DFT (PBEsol) run on Ba₂RuTaO₆ (Fm-3m, cubic) finished: conventional cell volume = 521.6 Å³, number of formula units Z = 4, volume per atom = 13.04 Å³
DFT (PBE) run on ZrNbC₂ (R-3m, rhombohedral) finished: conventional cell volume (hexagonal axes) = 145.0 Å³, number of atoms in the cell = 12